Simulation summary

Task: estimate the r2SCAN result for trigonal intermetallic Ni2CuGa (P-3m1, #164) (remark: the magnetic order is undecided).
Answer: largest site-resolved magnetic moment 0.29 μB, magnetisation μ_0M 0.09 T, magnitude of the spin polarisation of the Fermi-level density of states 47 % and energy change from FM to the most stable non-FM ordering 1 meV per magnetic atom

Q: What does r2SCAN+rVV10 give for B2 RbBr?
A: The bulk modulus B_0 is 20 GPa.
In the lab, it shows a bulk modulus of 14.8 GPa (CsCl structure, high-pressure phase, equation-of-state fit extrapolated to zero pressure, high-pressure X-ray diffraction).

Q: What does HSE06 with spin–orbit coupling give for rocksalt AgF?
A: The Seebeck coefficient at zero doping and 900 K with 1/τ(E) ∝ DOS(E) is -670 μV K⁻¹.

Q: What does r2SCAN give for tetragonal Ge1 S4 Si1 (I-4, #82)?
A: The electron effective mass in the ab plane is 1.6 m_e and the conduction-band effective mass along c is 0.62 m_e.

Q: What does PBEsol give for neutral interstitial O in cubic CuCr2O4 (28-site supercell, all Δμ = 0 relative to the elemental phases)?
A: The formation energy E_f is 1.96 eV.

Q: What does r2SCAN give for Na2MnInSe4 (P2/m)?
A: The principal component of the electric field gradient at the manganese site is -0.45 ×10²¹ V/m², the asymmetry parameter of the electric field gradient at Mn is 0.54, the Mn quadrupolar coupling magnitude is 3.58 MHz, the Mn NQR frequency ν_NQR (highest line) is 1.02 MHz, the principal component of the electric field gradient at the indium site is -1.66 ×10²¹ V/m² and the asymmetry parameter of the electric field gradient at In is 0.15.

Q: What does r2SCAN+rVV10 give for P4/mmm FeNi(100) on Fd-3m CoCr2O4(110)?
A: The shortest interatomic distance across the interface is 1.84 Å and the interface dipole potential step ΔV is -0.70 eV.

Task: estimate the r2SCAN+rVV10 result for trigonal thallium strontium actinium bromide TlSrAcBr6 (P-31c, #163).
Answer: energy above the hull (EAH) 107 meV per atom, atomisation energy per atom 3.88 eV per atom, theoretical density 4.60 g cm⁻³ and DFT+SOC formation energy -1.960 eV per atom

Q: What does r2SCAN give for monoclinic intermetallic Sc2Zr3Ni2 (C2/m, #12)?
A: The imaginary part of the dielectric constant due to interband transitions at 3 eV is 13 and the imaginary part of the dielectric constant due to interband transitions at 5 eV is 7.4.

Q: What does derived from AMSET without the carriers' screening of phonons (r2SCAN's bands fitted to HSE06's, with spin-orbit coupling), and from the phonons' Boltzmann equation (r2SCAN) give for TaBO4 (I41/amd)?
A: The peak p-type ZT at 600 K with the lattice thermal conductivity scaled from 300 K is 0.0097.

Q: What does r2SCAN give for tetragonal zirconium nickel germanide ZrNi15Ge4 (P4/mmm, #123)?
A: The principal component of the electric field gradient at the zirconium site is 1.90 ×10²¹ V/m², the asymmetry parameter of the electric field gradient at Zr is 0.00, the Zr quadrupolar coupling magnitude is 8.09 MHz and the Zr NQR frequency ν_NQR (highest line) is 2.43 MHz.

Task: estimate the r2SCAN+rVV10 result for orthorhombic strontium calcium selenide Sr2CaSe3 (Immm, #71).
Answer: averaged Sr self-IFC 84 N/m, averaged Ca self-IFC 66 N/m and averaged Se self-IFC 79 N/m

Q: What does r2SCAN with HSE06 band edges give for Ru vacancy in B20 RuGe (P213)?
A: The acceptor ionization energy (0/-) is 0.01 eV, the E_CBM - E(0/-) is 0.60 eV, the E(-/2-) - E_VBM is 0.03 eV and the E_CBM - E(-/2-) is 0.58 eV.

Q: What does r2SCAN give for rhombohedral magnesium titanium carbide Mg2Ti5C3 (R-3m, #166)?
A: The imaginary part of the dielectric constant due to interband transitions at 3 eV is 14 and the imaginary part of the dielectric constant due to interband transitions at 5 eV is 8.3.

Task: estimate the r2SCAN result for orthorhombic intermetallic LaMgInSn (Pmmm, #47).
Answer: bulk modulus B_0 52 GPa

Task: estimate the r2SCAN result for tetragonal intermetallic Ta2ReSn (P4/nmm, #129).
Answer: ΔE_f -0.12 eV per atom

Task: estimate the r2SCAN result for Sc6O5 (C2/m).
Answer: ΔE_f -2.85 eV per atom

Task: estimate the PET-OMat-S (machine-learned potential) result for orthorhombic cesium gold iodide Cs3Au2I (Immm, #71) (uniaxial strain ∥ [001]: -1%).
Answer: lowest zone-center optical phonon frequency (negative if imaginary) 26.24 cm⁻¹

Q: What does Boltzmann transport at a constant relaxation time (r2SCAN's bands fitted to HSE06's, with spin-orbit coupling) give for CdI2-type SnSe2 (temperature: 300, bands: hse06, doping: 19)?
A: The S (p = 10¹⁹ cm⁻³, T = 300 K, constant τ) is 402 μV K⁻¹, the hole conductivity effective mass at room temperature and a carrier concentration of 10¹⁹ cm⁻³ is 0.63 m_e, the p-type complexity factor N_v*K* at room temperature and p = 10¹⁹ cm⁻³ is 6.8, the maximum p-type power factor at room temperature (τ = 10 fs) is 18.4 μW/(cm K²), the maximum p-type power factor along the best axis at room temperature (τ = 10 fs) is 36.5 μW/(cm K²) and the peak σS² along the most favourable axis relative to σS² along the least favourable axis at equal p-type doping (300 K) is 3.9.

Task: estimate the HSE06 result for a H interstitial defect paired with the S vacancy in 2H-MoS2 (P63/mmc, #194) (remark: shallow levels aren't counted).
Answer: highest stable charge state 1 e and most negative thermodynamically stable charge state -1 e

Q: What does r2SCAN give for tetragonal intermetallic LaMg2PtGa (I4mm, #107)?
A: The worst-axis ρ_0λ is 17.1 ×10⁻¹⁶ Ω m².

Task: estimate the r2SCAN+U+rVV10 result for orthorhombic barium yttrium nickel oxide BaY2NiO5 (Immm, #71).
Answer: theoretical density 6.17 g cm⁻³ and energy above the lowest-energy combination of other phases 9 meV per atom

Q: What does Boltzmann equation in PET-MAD, on a structure that the potential relaxed and DFT didn't give for monoclinic silver cadmium tin telluride Ag2CdSnTe4 (Pc, #7) (temperature: 300)?
A: The MLIP-BTE fraction of phonon thermal conductivity arising from intermode tunneling at room temperature is 8.81 %, the fraction of the scattering of heat-carrying phonons arising from four-phonon (4ph) processes at room temperature in a Boltzmann transport calculation with a machine learning interatomic potential (MLIP) is 22.7 %, the phonon MFP at 50% of cumulative κ_L at room temperature from the Boltzmann transport equation with an MLIP is 62.5 nm, the κ_L along a at room temperature (MLIP, BTE) is 1.06 W/(m K), the κ_L along b at room temperature (BTE, MLIP) is 1.08 W/(m K) and the MLIP-based BTE lattice thermal conductivity along c at room temperature is 1.13 W/(m K).

Task: estimate the r2SCAN+rVV10 with HSE06 band edges result for Cmcm SnSe(010) on I4/mmm XeF2(101).
Answer: valence-band offset (SnSe minus XeF2) 1.40 eV and conduction-band offset (SnSe minus XeF2) -1.99 eV

Q: What does r2SCAN+rVV10 with HSE06 band edges give for a S antisite on the W site in trigonal S1 Se1 W1 (P-3m1, #164)?
A: The zero-phonon energy for hole capture at a centre of charge -1 is 0.76 eV, the structural relaxation energy after a defect of charge -1 captures a hole is 0.04 eV, the emission peak energy for radiative hole capture in charge state -1 is 0.72 eV and the spectral width of the emission at room temperature (h⁺ capture, initial q = -1) is 0.10 eV.

Task: estimate the PBEsol result for hexagonal molybdenum selenide MoSe2 (P-6m2, #187) (under 1.5 GPa).
Answer: directionally averaged hole effective mass (harmonic mean) 1.288 m_e and median optical transition energy 3.857 eV
In experiments on MoSe2 (phase not stated), the hole mass is 0.67 m_e (monolayer, spin-resolved, lighter of two spin-split valence bands).

Task: estimate the PBEsol result for Sr2ZnN2 (C2/m).
Answer: lowest zone-center optical phonon frequency (negative if imaginary) 93.90 cm⁻¹, average lattice thermal conductivity at room temperature 3.200 W/(m K) and mean phonon thermal conductivity κ_ph at room temperature, excluding phonon-isotope scattering 3.216 W/(m K)

Q: What does r2SCAN give for orthorhombic N1 Na1 O1 Si1 (Pca21, #29)?
A: The nearest-neighbour bond length d(Si–O) is 1.61 Å, the nearest-neighbour bond length d(Si–N) is 1.75 Å and the nearest-neighbour bond length d(Na–O) is 2.28 Å.

Q: What does r2SCAN with spin–orbit coupling give for GaS2 (P-1) (remark: The undoped crystal's own electrons and holes change the coefficient by 10 μV/K or more up to 10¹⁸ per cm³ at 900 K, and the second set's often at heavier doping and lower temperature too. Those values hang on the gap, and on giving electrons and holes the same relaxation time. r2SCAN usually makes a gap too narrow. HSE06 gives these bands a gap of 2.16 eV)?
A: The Seebeck coefficient at zero doping and T = 900 K is -679 μV K⁻¹.

Task: estimate the r2SCAN result for monoclinic B12 C2 Mg1 (C2/c, #15) (600 K).
Answer: lattice thermal conductivity κ_L in the a direction 21 W/(m K), LTC along the b-axis 16 W/(m K) and lattice thermal conductivity along [001] 20 W/(m K)

Q: What does r2SCAN shifted to the HSE06 gap give for triclinic strontium silver scandium fluoride SrAg2ScF8 (P-1, #2)?
A: The n (λ = 589 nm, E at 3° to c) is 1.01, the refractive index at 589 nm in a direction 6° from the a axis is 1.57 and the refractive index at 589 nm nearly normal to the ac plane is 1.71.

Q: What does HSE06 give for orthorhombic lanthanum manganese scandium selenide La2MnScSe5 (Cmc21, #36)?
A: The calculated band-gap energy is 0.00 eV.